DFT results

compound	space group	theory	result
Sr5InGa2	I4/mcm	DFT-r2SCAN	field gradient Vzz (Ga) -7.73 ×10²¹ V/m²; field gradient's asymmetry (Ga) 0.02; quadrupole coupling size (Ga) 32.0 MHz; highest NQR line (Ga) 16.0 MHz
Ba2CaPt9	R-3m	DFT-r2SCAN	field gradient Vzz (Ba) -1.95 ×10²¹ V/m²; field gradient's asymmetry (Ba) 0.00; quadrupole coupling size (Ba) 11.1 MHz; highest NQR line (Ba) 5.56 MHz; field gradient Vzz (Ca) 3.57 ×10²¹ V/m²; field gradient's asymmetry (Ca) 0.00
C6H8AgIN2	P-1	r²SCAN+rVV10	field gradient Vzz (Ag) -7.83 ×10²¹ V/m²; field gradient's asymmetry (Ag) 0.47; field gradient Vzz (I) -25.2 ×10²¹ V/m²; field gradient's asymmetry (I) 0.91; quadrupole coupling size (I) 419 MHz; highest NQR line (I) 112 MHz
TlZnSnBr5	C2/c	r²SCAN+rVV10	field gradient Vzz (Sn) -8.99 ×10²¹ V/m²; field gradient's asymmetry (Sn) 0.14
InRhZr2	P4/mmm	DFT-r2SCAN	field gradient Vzz (Zr) -1.05 ×10²¹ V/m²; field gradient's asymmetry (Zr) 0.00; quadrupole coupling size (Zr) 4.47 MHz; highest NQR line (Zr) 1.34 MHz; field gradient Vzz (Rh) -2.09 ×10²¹ V/m²; field gradient's asymmetry (Rh) 0.00
Be2CrF8Rb	R-3	r²SCAN+U	field gradient Vzz (Rb) 6.47 ×10²¹ V/m²; field gradient's asymmetry (Rb) 0.00; quadrupole coupling size (Rb) 20.9 MHz; highest NQR line (Rb) 10.4 MHz; field gradient Vzz (Be) -0.42 ×10²¹ V/m²; field gradient's asymmetry (Be) 0.00
RbGeClF2	P21/m	r²SCAN+rVV10	field gradient Vzz (F) 10.5 ×10²¹ V/m²; field gradient's asymmetry (F) 0.04
CaFeO10Si4	P4/ncc	r²SCAN+U	field gradient Vzz (Ca) 0.72 ×10²¹ V/m²; field gradient's asymmetry (Ca) 0.00; quadrupole coupling size (Ca) 0.714 MHz; highest NQR line (Ca) 0.153 MHz; field gradient Vzz (Fe) 0.27 ×10²¹ V/m²; field gradient's asymmetry (Fe) 0.00
Au2LaSi4Y2Zn2	Immm	DFT-r2SCAN	field gradient Vzz (La) 1.03 ×10²¹ V/m²; quadrupole coupling size (La) 5.15 MHz; highest NQR line (La) 1.10 MHz; field gradient Vzz (Y) 1.25 ×10²¹ V/m²; field gradient's asymmetry (Y) 0.91
CrCm2SbO7	Imma	r²SCAN+U	field gradient Vzz (Cr) -3.52 ×10²¹ V/m²; field gradient's asymmetry (Cr) 0.61; quadrupole coupling size (Cr) 12.8 MHz; highest NQR line (Cr) 6.77 MHz; field gradient Vzz (Sb) 11.9 ×10²¹ V/m²; field gradient's asymmetry (Sb) 0.24
GeIn3Sr2	Pmm2	DFT-r2SCAN	field gradient Vzz (Ge) -5.54 ×10²¹ V/m²; field gradient's asymmetry (Ge) 0.94; quadrupole coupling size (Ge) 26.3 MHz; highest NQR line (Ge) 4.05 MHz
AlCFeV	P-3m1	DFT-r2SCAN	field gradient Vzz (Al) -2.89 ×10²¹ V/m²; field gradient's asymmetry (Al) 0.00; quadrupole coupling size (Al) 10.2 MHz; highest NQR line (Al) 3.07 MHz
GaGeNi6	P4/mmm	DFT-r2SCAN	field gradient Vzz (Ga) 0.08 ×10²¹ V/m²; field gradient's asymmetry (Ga) 0.00; quadrupole coupling size (Ga) 0.317 MHz; highest NQR line (Ga) 0.158 MHz; field gradient Vzz (Ge) 0.10 ×10²¹ V/m²; field gradient's asymmetry (Ge) 0.00
C3HfNb2	P-3m1	DFT-r2SCAN	field gradient Vzz (Hf) 4.45 ×10²¹ V/m²; field gradient's asymmetry (Hf) 0.00; quadrupole coupling size (Hf) 363 MHz; highest NQR line (Hf) 77.8 MHz; field gradient Vzz (Nb) -1.15 ×10²¹ V/m²; field gradient's asymmetry (Nb) 0.00
Ni5SbSe2	I4/mmm	r²SCAN+rVV10	field gradient Vzz (Sb) -0.74 ×10²¹ V/m²; field gradient's asymmetry (Sb) 0.00; quadrupole coupling size (Sb) 9.67 MHz; highest NQR line (Sb) 2.90 MHz; field gradient Vzz (Se) -1.02 ×10²¹ V/m²; field gradient's asymmetry (Se) 0.00
At7Sb3Te	P3m1	r²SCAN+rVV10	field gradient Vzz (Sb) -8.25 ×10²¹ V/m²; field gradient's asymmetry (Sb) 0.05; quadrupole coupling size (Sb) 108 MHz; highest NQR line (Sb) 32.5 MHz; field gradient Vzz (Te) -3.32 ×10²¹ V/m²; field gradient's asymmetry (Te) 0.00
I4Na2RbTl	P2/m	r²SCAN+rVV10	field gradient Vzz (Rb) -1.82 ×10²¹ V/m²; field gradient's asymmetry (Rb) 0.24; quadrupole coupling size (Rb) 5.86 MHz; highest NQR line (Rb) 2.96 MHz; field gradient Vzz (Tl) -3.29 ×10²¹ V/m²; field gradient's asymmetry (Tl) 0.09
Rb3VS4	Pnma	r²SCAN+rVV10	field gradient Vzz (V) -0.61 ×10²¹ V/m²; field gradient's asymmetry (V) 0.21; quadrupole coupling size (V) 0.762 MHz; highest NQR line (V) 0.162 MHz
PrCo4B	P6/mmm	DFT-r2SCAN	field gradient Vzz (B) -0.37 ×10²¹ V/m²; field gradient's asymmetry (B) 0.61; quadrupole coupling size (B) 0.361 MHz; highest NQR line (B) 0.192 MHz
Br7CrTl4	C2/m	r²SCAN+U+rVV10	field gradient Vzz (Cr) 3.33 ×10²¹ V/m²; field gradient's asymmetry (Cr) 0.12; quadrupole coupling size (Cr) 12.1 MHz; highest NQR line (Cr) 6.06 MHz
CuPd2Zn	P4/mmm	DFT-r2SCAN	field gradient Vzz (Pd) 2.44 ×10²¹ V/m²; field gradient's asymmetry (Pd) 0.90; quadrupole coupling size (Pd) 39.0 MHz; highest NQR line (Pd) 10.5 MHz; field gradient Vzz (Cu) -0.50 ×10²¹ V/m²; field gradient's asymmetry (Cu) 0.00
AuMg2SnSr	I4mm	DFT-r2SCAN	field gradient Vzz (Sr) 4.33 ×10²¹ V/m²; field gradient's asymmetry (Sr) 0.00; quadrupole coupling size (Sr) 31.9 MHz; highest NQR line (Sr) 5.32 MHz; field gradient's asymmetry (Mg) 0.97
C6H16Cl6HfN2S2	P21/c	r²SCAN+rVV10	field gradient Vzz (N) -3.74 ×10²¹ V/m²; field gradient's asymmetry (N) 0.07; quadrupole coupling size (N) 1.85 MHz; highest NQR line (N) 1.42 MHz; field gradient Vzz (Hf) -2.51 ×10²¹ V/m²; field gradient's asymmetry (Hf) 0.75
CoFePt6	P4/mmm	DFT-r2SCAN	field gradient Vzz (Fe) 1.97 ×10²¹ V/m²; field gradient's asymmetry (Fe) 0.21; field gradient Vzz (Co) -2.11 ×10²¹ V/m²; quadrupole coupling size (Co) 21.5 MHz; highest NQR line (Co) 4.38 MHz